DFT results

Compound & Symmetry & Case & Theory & Remark & Result \\
\hline
ordered Sn0.25Ge0.75Te & R3m, #160 & negative charge carriers (e⁻) & r²SCAN+SOC & The undoped crystal's own electrons and holes change the coefficient by 10 μV/K or more up to 10¹⁸ per cm³ at 300 K, up to 10¹⁹ at 600 K and up to 10²⁰ at 900 K, and the second set's often at heavier doping and lower temperature too. Those values, of which some even have their sign reversed, hang on the gap, and on giving electrons and holes the same relaxation time. r2SCAN usually makes a gap too narrow. HSE06 gives these bands a gap of 0.17 eV & thermoelectric power (TEP) at 600 K with doping of 1e+18 per cubic centimetre -18 μV K⁻¹; thermoelectric power (TEP) at 600 K with doping of 1e+19 per cubic centimetre -236 μV K⁻¹; thermoelectric power (TEP) at 600 K with doping of 1e+20 per cubic centimetre -177 μV K⁻¹; thermoelectric power (TEP) at 600 K with doping of 1e+21 per cubic centimetre -109 μV K⁻¹ \\
KGaSb4 & Pnma, #62 & - & r²SCAN+rVV10 & - & energy above hull (E_hull) 0.0 meV/atom; cohesive energy 2.83 eV/atom; theoretical density 5.08 g/cm^3; heat of formation with spin-orbit effects included -0.305 eV/atom \\
CaTi2TeO8 & C2/m, #12 & - & DFT (r2SCAN) & - & average volume per atom 12.1 Å³ per atom \\
Ta5Cr & Cmmm, #65 & - & DFT-PBEsol & - & lowest optical phonon frequency at Γ (imaginary shown as negative) 90.78 cm^-1 \\
TiCuSi & P-62m, #189 & - & DFT (r2SCAN) & - & mean net atomic charge of Ti from Bader analysis 1.33 e; mean net atomic charge of Cu from Bader analysis -0.42 e; mean net atomic charge of Si from Bader analysis -0.91 e \\
MnRh2O6 & P42/mnm, #136 & - & r²SCAN+U & - & C11 284 GPa; C12 247 GPa; C13 174 GPa; C33 497 GPa; C44 124 GPa; C66 231 GPa \\
SrZn3Ga & I4mm, #107 & - & DFT (r2SCAN) & - & lowest optical phonon frequency at Γ (imaginary shown as negative) 64.95 cm^-1 \\
rock salt thorium(IV) carbide & - & - & PBEsol+SOC & - & electron-phonon coupling parameter λep 0.90; partial λ of the lowest three phonon branches relative to λ_tot 23 %; superconducting Tc 14 K; anisotropic superconducting transition temperature 16 K; McMillan Tc 15 K; Allen-Dynes superconducting critical temperature 16 K \\
CuMg14NiO16 & P4/mmm, #123 & - & r²SCAN+U & - & modulus of rigidity 125 GPa; Young's modulus E 301 GPa; Poisson's ratio σ 0.21; theoretical density 4.01 g/cm^3; bulk modulus 170 GPa; A^U 0.17 \\
SrIr2O6 & P-31m, #162 & - & DFT (r2SCAN) & - & modulus of rigidity 41 GPa; Young's modulus E 109 GPa \\
BaCdAs2O7 & P-1, #2 & at T = 300 K & DFT (r2SCAN) & - & κph 1.2 W/(m·K); lattice contribution to thermal conductivity in the isotopically pure limit 1.2 W/(m·K); lattice thermal conductivity of a polycrystal with 100 nm grains 1.0 W/(m·K); lattice thermal diffusivity (D_lat) 0.56 mm²/s; CV 2.14 MJ/(m³ K); heat-capacity-weighted anharmonic phonon linewidth as a percentage of frequency 3.9 \\
CdZn2STeSe & C2, #5 & - & DFT-PBEsol & - & CBM effective mass 0.09 m_0 \\
Fe2CuAl & I4/mmm, #139 & - & hybrid DFT (HSE06) & - & calculated Eg 0.00 eV \\
NaAgRhF6 & P42nm, #102 & - & DFT (r2SCAN) & - & electric field gradient Vzz at Na 0.45 ×10²¹ V/m²; ηQ(Na) 0.74; Na NQCC (absolute value) 1.13 MHz; highest-frequency Na NQR line 0.614 MHz; electric field gradient Vzz at Ag 3.20 ×10²¹ V/m²; ηQ(Ag) 0.84 \\
CrAuSe4 & P2/m, #10 & ferromagnetic alignment & rMS-RPBEl & - & average volume per atom 23.3 Å³ per atom \\
distrontium silicate & Fddd, #70 & - & DFT (r2SCAN) & - & average volume per atom 15.2 Å³ per atom \\
RuRhAu2 & I-4m2 & - & DFT-PBEsol & - & bulk modulus B 239 GPa \\
AgCuIn2S4 & Fmm2, #42 & - & DFT (r2SCAN) & - & average volume per atom 22.8 Å³ per atom \\
C15b Laves phase CaMgNi4 & - & - & DFT (r2SCAN) & - & bare Drude plasma energy 3.36 eV; energy of the lowest plasmon mode 8.77 eV; quasi-static Q_LSPR (−ε1/ε2) at 633 nm 0.55; solar absorptance at zero transmittance 35 %; visible light transmittance of a 10 nm film 30 %; average interband ε₂ between 800 and 2500 nm 49 \\
ZrTiAu4 & P4/mmm & - & DFT (r2SCAN) & - & nearest-neighbour Au–Au distance 2.79 angstrom; distance between the nearest titanium and gold atoms 2.84 angstrom; distance between the nearest zirconium and gold atoms 2.90 angstrom \\
Y2CoRhAl & Imm2 & - & DFT (r2SCAN) & - & Y 4d projected DOS at the Fermi level (states/eV per Y atom) 0.47; Co 3d projected DOS at the Fermi level (states/eV per Co atom) 0.64; Rh 4d projected DOS at the Fermi level (states/eV per Rh atom) 0.29; Al 3p projected DOS at the Fermi level (states/eV per Al atom) 0.41 \\
La3Cu & Imm2 & (100) surface, 7.2 Å film & PET-MAD-S 1.6 (machine-learned potential) & - & γ_surf 0.93 J/m^2 \\
YIr3B2 & P6/mmm & - & DFT (r2SCAN) & - & Drude plasma frequency 4.37 eV; vF,rms 5.76 ×10⁵ m/s; product of electrical resistivity ρ and carrier mean free path λ 15.7 ×10⁻¹⁶ Ω m²; lowest plasma frequency ωp 3.37 eV; maximum plasma frequency 5.88 eV; resistivity scaling figure of merit ρλ for the best axis 9.03 ×10⁻¹⁶ Ω m² \\
Sr3Ga2As4 & C2/c & - & r²SCAN+rVV10 & - & electron effective mass for density of states calculations 0.63 m_0; conduction band effective density of states Nc at 300 K 1.2e+19 per cm³; energy separation between the two lowest conduction bands 0.22 eV; hole eff. mass 0.34 m_0; effective hole mass for density of states calculations 0.40 m_0; effective DOS Nv (T = 300 K) 6.3e+18 per cm³ \\
Na6Be8O11 & P-1, #2 & negative charge carriers (e⁻) & HSE06+SOC & - & (PF/τ)_max (300 K) 3.2 ×10¹⁰ W/(m K² s); (PF/τ)_max (600 K) 8.6 ×10¹⁰ W/(m K² s); (PF/τ)_max (900 K) 15 ×10¹⁰ W/(m K² s) \\
Rb6InBi3 & P21/m, #11 & - & r²SCAN+rVV10 & - & ΔEf -0.51 eV/atom \\
Rh2ZrSn & Pmmn, #59 & - & DFT (r2SCAN) & - & optical reflectivity R at 450 nm 51 %; optical reflectivity R at 550 nm 50 %; optical reflectivity R at 633 nm 48 %; optical reflectivity R at 650 nm 48 % \\
Mg2Ru5AlB2 & P4/mbm, #127 & - & DFT (r2SCAN) & - & mean net atomic charge of Mg from Bader analysis 1.62 e; mean net atomic charge of Ru from Bader analysis -0.92 e; mean net atomic charge of Al from Bader analysis 1.87 e; mean net atomic charge of B from Bader analysis -0.26 e \\
BaTaO2N & P4/mmm & - & HSE06+SOC & - & a-axis electrical conductivity per relaxation time σ/τ of the undoped material at 900 K 0.0010 ×10¹⁸ per Ω m s; relaxation-time-normalized electrical conductivity of the undoped crystal parallel to the c axis at 900 K 0.0019 ×10¹⁸ per Ω m s \\
tetragonal BaZn2As2 & - & - & G0W0@r²SCAN & - & G0W0 band narrowing at the Fermi level (r2SCAN starting point) -17 %; width of the occupied bands in r²SCAN-based single-shot GW 5.90 eV; quasiparticle residue ZF at the Fermi surface in G₀W₀ starting from r2SCAN 0.757 \\
PrB2O4Cl & P-1, #2 & at T = 300 K & DFT (r2SCAN) & - & median mean free path of heat-carrying phonons 5.6 nm; median vg of heat-carrying phonons 3.4 km s⁻¹; median τph (heat carriers) 2.1 ps \\
Ba8RhAu4 & R-3m, #166 & - & DFT (r2SCAN) & - & total ms (with SOC) 0.67 μB per formula unit \\